Calculated properties

Compound  Space group  Theory  Heat of formation [eV atom⁻¹]  experimental value
YHf3N4  P63/mmc  r2SCAN meta-GGA  -1.91  -
YNiGe2  Cmcm  r2SCAN meta-GGA  -0.74  -
strontiofluorite (strontium fluoride)  -  r2SCAN meta-GGA  -4.24  formation enthalpy -289 kcal/mol (298 K)
calcite-type gallium borate  -  BEEF-vdW  -2.09  -